Simulation summary

compound	symmetry	system	method	remark	result
trigonal Ge3C	P-3m1	-	DFT (r2SCAN)	-	lowest zone-centre optic mode frequency (negative when imaginary) 50.45 cm⁻¹
triclinic MgGaAlTe2Se2	P1	-	r2SCAN+rVV10 and r2SCAN	-	centre of the most intense infrared absorption band 243 cm⁻¹; maximum IR mode intensity 371 km/mol; combined IR intensity of all vibrational modes 1917 km/mol; maximum polar LO phonon wavenumber 368 cm⁻¹
triclinic ordered ReAs1.5P2.5	P1	-	hybrid DFT (HSE06)	-	electron band mass 0.25 mₑ
interfacial fluorine interstitial in the CoSi2(001)/Si0.5Ge0.5(001) contact	-	1.62×10¹⁴ per cm²	DFT (r2SCAN)	another sort of site lies lower; the contact is strongly strained; a lone dopant may differ; an idealized interface; this method failed its lab check	segregation energy E_seg from the Si0.5Ge0.5 interior -1.33 eV; segregation energy E_seg from the CoSi2 interior -2.40 eV; energy of partitioning from Si0.5Ge0.5 into CoSi2 1.07 eV
monoclinic Y4C7	P21/c	-	the RPA on formation and cohesion (on r2SCAN's orbitals)	-	formation energy from exact exchange plus RPA correlation (EXX+RPA) -0.46 eV/atom; RPA cohesive energy 6.54 eV/atom
tetragonal YCo2Ge2	I4/mmm	-1.5% biaxial strain in the (001) plane	hybrid DFT (HSE06)	-	lowest zone-centre optic mode frequency (negative when imaginary) 150.3 cm⁻¹
tetragonal Ba2Y2O5	P4/mmm	-	hybrid DFT (HSE06)	-	formation energy from the elements -3.19 eV/atom
tetragonal DyBi2O4I	P4/mmm	Eu(Bi) center	r2SCAN with HSE06 band edges	further charges may be stable	emission FWHM at 300 K for hole capture in charge state -1 0.36 eV
Y4PI5	C2/m	-	r2SCAN+rVV10	-	bulk resistivity times mean free path along the axis where the product is largest 277 ×10⁻¹⁶ Ω m²
monoclinic MnH2CPO6	C2/m	-	r2SCAN+U	-	magnitude of e²qQ/h at the H site 0.204 MHz; maximum hydrogen nuclear quadrupole resonance (NQR) frequency 0.158 MHz; C-site Vzz 3.73 ×10²¹ V/m²; EFG asymmetry parameter η at the C site 0.33; P-site Vzz -2.58 ×10²¹ V/m²; EFG asymmetry parameter η at the P site 0.49
tetragonal CaAg2F8	I422	p-type carriers	r2SCAN with spin–orbit coupling	-	Seebeck coefficient α for a doping density of 1e+18/cm³ at 900 K 852 μV/K; Seebeck coefficient α for a doping density of 1e+19/cm³ at 900 K 655 μV/K; Seebeck coefficient α for a doping density of 1e+20/cm³ at 900 K 457 μV/K; Seebeck coefficient α for a doping density of 1e+21/cm³ at 900 K 261 μV/K
trigonal Sc2CF2	P-3m1	two-dimensional crystal, 1 layer	vdW-DF3-opt1	-	cleavage energy Ecl 0.36 J m⁻²
orthorhombic BaSrMgP2	Cmc21	-	r2SCAN+rVV10	-	C11 98.8 GPa; C12 31.7 GPa; C13 26.0 GPa; C22 81.7 GPa; C23 31.8 GPa; C33 59.0 GPa
trigonal Tl3Cu2MnBr9	P-3m1	-	hybrid DFT (HSE06)	-	maximum absolute local magnetic moment on Mn (atomic-sphere integration) 4.32 Bohr magnetons; maximum absolute local magnetic moment on Cu (atomic-sphere integration) 0.37 Bohr magnetons; maximum absolute local magnetic moment on Br (atomic-sphere integration) 0.13 Bohr magnetons
Ir2In5	C2/c	(001) surface, 3.8 Å film	BEEF-vdW	-	work function 4.17 eV
hexagonal Pd5Al	P-62m	-	DFT (r2SCAN)	-	first-neighbor distance r(Pd–Pd) 2.71 Å; dNN(Pd–Al) 2.73 Å
orthorhombic CsMgScS3	Cmcm	-	r2SCAN+rVV10 shifted to the HSE06 gap	-	refractive index extrapolated to infinite wavelength 2.15; ε_inf 4.63; n(589 nm) 2.26; long-wavelength Δn 0.108; 589 nm birefringence 0.144; Vd 14
monoclinic Y6GeTe3S2	C2/m	-	r2SCAN+rVV10	-	DOS at the Fermi level (SOC included) 0.38 per eV per atom
cubic La2MgIn	Fm-3m	-	DFT (r2SCAN)	-	magnetic moment per atom 0.00 μB per atom
hexagonal SrGaSbO	P63mc	at 300 K	DFT (r2SCAN)	-	median phonon group velocity (heat-carrying modes, κ_max direction) 1.6 km/s; τ_median of heat carriers along the axis of largest κ 16 ps
LiBa4U3O12	Im-3m	-	r2SCAN+U	-	calculated density 7.32 g/cc
wurtzite CdS	P63mc	neutral S vacancy, S-rich	r2SCAN+rVV10	-	formation energy 2.98 eV
tetragonal CoGaAsO	P4/nmm	-	DFT (r2SCAN)	-	mean Bader atomic volume of cobalt 12.2 Å³; mean Bader atomic volume of gallium 14.4 Å³; mean Bader atomic volume of arsenic 23.4 Å³; mean Bader atomic volume of oxygen 12.5 Å³
trigonal MnCo3Ga2	P-3m1	-	DFT (r2SCAN)	-	volume dependence of the magnetic moment, ∂ln m/∂ln V 1.51; bulk modulus B 175 GPa
ordered Sn0.5Ge0.5O2	Cmmm	thulium substitutional on tin	r2SCAN with HSE06 band edges	further charges may be stable	zero-phonon line for electron capture in charge state 0 2.19 eV; relaxation energy E_rel (electron capture, initial charge 0) 1.10 eV; average phonon energy for electron capture in charge state 0 57 meV; lower-bound estimate of the Huang–Rhys parameter S for electron trapping in charge state 0 19.3; classical barrier for nonradiative electron capture in the 0 charge state 0.27 eV; emission peak energy for radiative electron capture in charge state 0 1.09 eV
hexagonal barium telluride	P63/mmc	K(Ba) center, in the growth that favours it most	r2SCAN+rVV10 with HSE06 band edges	further charges may be stable	E_f(q = +1, EF = E_VBM) 1.00 eV; E_f(q = 0, EF = E_VBM) 0.79 eV; E_f(q = -1, EF = E_VBM) 0.89 eV
triclinic MgCr3(SO4)6	P1	-	hybrid DFT (HSE06)	-	calculated band gap 1.07 eV
monoclinic PtSe2O5	C2/c	-	r2SCAN+rVV10	-	hull distance 68 meV per atom; E_coh 3.89 eV/atom; calculated density 6.22 g/cc; spin-orbit-corrected formation energy per atom -0.665 eV/atom
tetragonal LuYMg6	P4/mmm	on the lattice of LuYIn6	DFT-LDA	-	calculated band gap 0.00 eV
hexagonal Nb2Co12P7	P-6	-	DFT (r2SCAN)	-	dNN(Co–P) 2.12 Å; dNN(Nb–P) 2.72 Å
orthorhombic Na2ReH9	Pnma	-	r2SCAN with spin–orbit coupling	-	spin splitting of the valence band 0.00 meV; VB spin-splitting coefficient α 0.00 eV Å; SOC-induced conduction-band spin splitting 0.00 meV; conduction-band spin-splitting constant α 0.00 eV Å
tetragonal SmFe2Si2(105) surface	I4/mmm	no spin	DFT (r2SCAN)	-	work function 3.53 eV